Calculated properties

crystal; space group; functional; lowest polar transverse optical phonon frequency ω_TO [1/cm]
Li5US5; C2/m, No. 12; derived from displacements and Berry phases for the dielectric response (r²SCAN); 73